We ran DFT (r2SCAN) on TiO(OH) (space group R3m) and found that its largest atomic moment is 0.67 μB, its magnetisation is 0.31 T, its size of the spin polarisation at Fermi level is 100 % and its lead of parallel spins over the best other order is 5 meV per magnetic atom.
When B4 Eu1 W1 (space group #65) is calculated with DFT (r2SCAN), the largest atomic moment is 6.39 μB, the magnetisation is 1.08 T, the size of the spin polarisation at Fermi level is 72 % and the lead of parallel spins over the best other order is 17 meV per magnetic atom.
When Cr1 F2 (space group #2) is calculated with DFT (r2SCAN), the largest atomic moment is 2.81 μB, the magnetisation is 0.00 T and the lead of parallel spins over the best other order is -225 meV per magnetic atom. When Cr1 F2 (distorted rutile, P21/c) is measured, the ordered moment is 4 μB (for Cr).
We ran DFT (r2SCAN) on C4 Mn1 Mo7 (space group #1) and found that its largest atomic moment is 2.98 μB, its magnetisation is 0.00 T, its size of the spin polarisation at Fermi level is 0.0 % and its lead of parallel spins over the best other order is -15 meV per magnetic atom.
We ran DFT-PBE on B4 Gd1 W1 (space group #65) and found that its largest atomic moment is 6.86 μB, its magnetisation is 0.00 T, its size of the spin polarisation at Fermi level is 0.0 % and its lead of parallel spins over the best other order is -1 meV per magnetic atom.
We ran DFT (r2SCAN) on Al5 Ce1 Ni2 (space group #71) and found that its largest atomic moment is 0.89 μB and its size of the spin polarisation at Fermi level is 19 %.
When Gd4 Li1 Rh1 Si4 (space group #11) is calculated with DFT (r2SCAN), the largest atomic moment is 7.26 μB, the magnetisation is 0.00 T, the size of the spin polarisation at Fermi level is 0.0 % and the lead of parallel spins over the best other order is -1 meV per magnetic atom.
We ran DFT (r2SCAN) on Mn2SnSe3S (space group Amm2) and found that its largest atomic moment is 4.33 μB, its magnetisation is 0.00 T and its lead of parallel spins over the best other order is -77.5 meV per magnetic atom.
When Cl2 Eu1 F2 Sr1 (space group #129) is calculated with DFT (r2SCAN), the largest atomic moment is 6.77 μB, the magnetisation is 0.69 T and the lead of parallel spins over the best other order is 0.0 meV per magnetic atom.
We ran r2SCAN+U on Cd2 Mn1 O6 U1 (space group #15) (remark: the magnetic order is undecided) and found that its largest atomic moment is 4.19 μB, its magnetisation is 0.41 T and its lead of parallel spins over the best other order is 0.0 meV per magnetic atom.
We ran DFT (r2SCAN) on Ca8 P1 Sr1 (space group #164) and found that its largest atomic moment is 0.07 μB, its magnetisation is 0.03 T and its size of the spin polarisation at Fermi level is 19 %.
We ran DFT-PBE on Al3 Gd1 O6 (space group #176) and found that its largest atomic moment is 6.77 μB, its magnetisation is 0.00 T and its lead of parallel spins over the best other order is -4 meV per magnetic atom.
When F12 Mn2 Pd2 Rb3 (space group #8) is calculated with r2SCAN+U, the largest atomic moment is 4.10 μB, the magnetisation is 0.36 T and the lead of parallel spins over the best other order is -32 meV per magnetic atom.
When C1 Cs3 Ni1 O5 (space group #2) is calculated with r2SCAN+U (remark: the magnetic order is undecided), the largest atomic moment is 0.81 μB, the magnetisation is 0.05 T and the lead of parallel spins over the best other order is 0.0 meV per magnetic atom.
We ran r2SCAN+rVV10 on S1 Se1 Ta1 (space group #164) (remark: the magnetic order is undecided) and found that its largest atomic moment is 0.34 μB, its magnetisation is 0.14 T, its size of the spin polarisation at Fermi level is 42 % and its lead of parallel spins over the best other order is 0.0 meV per magnetic atom.
We ran DFT-PBE on B2 Cu3 O8 Sr2 (space group #12) and found that its largest atomic moment is 0.30 μB, its magnetisation is 0.05 T, its size of the spin polarisation at Fermi level is 100 % and its lead of parallel spins over the best other order is 423 meV per magnetic atom.